First-principles data

P63mc ZnO(11-20) on I-42d CuBSe2(101) by r2SCAN+rVV10 -> separation work 1.04 J m-2, shortest interatomic distance across the interface 1.94 Å, interface dipole Δ 0.0230 eV
C10H4ClMnO4S (P-1) by r2SCAN+rVV10 -> number of electrons in occupied 2p states per O atom 4.4, oxygen 2p band centre (filled states only, valence band top at zero) -6.81 eV, number of electrons in occupied 3p states per S atom 4.2, sulfur 3p band centre (filled states only, valence band top at zero) -2.94 eV, number of electrons in occupied 3p states per Cl atom 5.1, chlorine 3p band centre (filled states only, valence band top at zero) -3.46 eV